Computed values

LiSi2N3 (P61) was studied in r²SCAN, where its conventional cell volume equals 342.4 Å³, its number of formula units Z equals 6 and its volume per atom equals 9.510 Å³.
AgRuS2O8 (C2/m) was studied in r²SCAN, where its conventional cell volume (Z = 2) equals 304.6 Å³.
NbHfSrPbO6 (F-43m) was studied in WC, where its conventional cell volume equals 542.8 Å³ and its number of formula units Z equals 4.
Within r2SCAN+rVV10, CdRb6Br8F32 (P422) is found to have a conventional cell volume of 850.2 Å³ and a number of formula units Z of 1.
HfV2N (P4/nmm) was studied in r²SCAN, where its conventional cell volume (Z = 2) equals 101.9 Å³.
Within GFN1-xTB (tight binding), Pb3ZnSe2Te2 (Cmmm) is found to have a conventional cell volume (Z = 2) of 433.4 Å³.
Within HSE, Hg4PbS3Se2 (Imm2) is found to have a conventional cell volume of 582.6 Å³ and a number of formula units Z of 2.
C2Si3 (C2/m) was studied in r²SCAN, where its conventional cell volume equals 243.2 Å³ and its number of atoms in the cell equals 20.
Within DFT-LDA, AlGa2InSb4 (I-4) is found to have a conventional cell volume of 468.9 Å³ and a number of atoms in the cell of 16.
Within r2SCAN+D4, tungsten dioxydichloride (WO2Cl2) (Cc) is found to have a conventional cell volume of 418.0 Å³ and a number of formula units Z of 4.
In2La4Se7 (P21/m) was studied in r2SCAN+rVV10, where its conventional cell volume equals 822.6 Å³, its number of atoms in the cell equals 26 and its volume per atom equals 31.64 Å³.
Hg2Mg3STe4 (Cm) was studied in HSE, where its conventional cell volume (20 atoms) equals 645.2 Å³.
Within r²SCAN, CrTmO4 (I41/amd) (remark: doubtful) is found to have a conventional cell volume (24 atoms) of 308.8 Å³.
Within r²SCAN, MoC2 (P6222) is found to have a conventional cell volume (Z = 3) of 78.80 Å³.
Within r²SCAN, Cr7Ge (Pmma) is found to have a conventional cell volume (32 atoms) of 418.2 Å³.
CuGeO2 (P3m1) was studied in DFT-LDA, where its conventional cell volume equals 49.01 Å³ and its number of atoms in the cell equals 4.
Within r2SCAN+U, Cu3B7O13Cl (F-43c) is found to have a conventional cell volume (Z = 8) of 1697 Å³ and a volume per atom of 8.840 Å³.
Within r2SCAN+D4, tungstic oxide (WO3) (P21/c) is found to have a conventional cell volume (Z = 4) of 207.7 Å³ and a volume per atom of 12.98 Å³.
In2Ga2AlSb5 (C2221) was studied in GGA-PBEsol (remark: doubtful: it relaxed to a cell whose proportions differ from the given one's by over 8%), where its conventional cell volume equals 1244 Å³ and its number of atoms in the cell equals 40.
rutile titania (P42/mnm) was studied in PBE+U+D3(BJ), where its conventional cell volume equals 63.35 Å³ and its number of formula units Z equals 2.
Within r2SCAN+U, MnFeF6 (C2/c) is found to have a conventional cell volume of 803.8 Å³, a number of formula units Z of 8 and a volume per atom of 12.56 Å³.
InB2P3 (Fmm2) was studied in DFT-LDA, where its conventional cell volume equals 425.3 Å³ and its number of formula units Z equals 4.
ScNaSTe (Cc) was studied in WC, where its conventional cell volume (Z = 4) equals 400.2 Å³.
Al3Cu (Pm-3m) was studied in GGA-PBEsol, where its conventional cell volume equals 59.10 Å³ and its number of formula units Z equals 1.
Within SevenNet-0 (machine-learned potential), FeAl (Pm-3m) is found to have a conventional cell volume (Z = 1) of 23.65 Å³.
Within r2SCAN+rVV10, NiAlMo8Ti2 (P-1) is found to have a conventional cell volume (Z = 1) of 181.5 Å³.
Within GGA-PBEsol, AlZn2AgLa4 (C2/m) is found to have a conventional cell volume of 1240 Å³, a number of formula units Z of 6 and a volume per atom of 25.84 Å³.
Zn2NiMgGe (P4/nmm) was studied in GGA-PBEsol, where its conventional cell volume equals 152.0 Å³, its number of atoms in the cell equals 10 and its volume per atom equals 15.20 Å³.
AgKTeF6 (P3) was studied in r²SCAN, where its conventional cell volume (Z = 1) equals 140.2 Å³ and its volume per atom equals 15.58 Å³.
GaInSb2 (Cm) was studied in GGA-PBE, where its conventional cell volume (8 atoms) equals 208.6 Å³.
C14 Mg2Sr (P63/mmc) was studied in GGA-PBEsol, where its conventional cell volume equals 365.3 Å³ and its number of atoms in the cell equals 12.
Within GGA-PBE, Al8AgNiIr2 (C222) is found to have a conventional cell volume (24 atoms) of 381.2 Å³.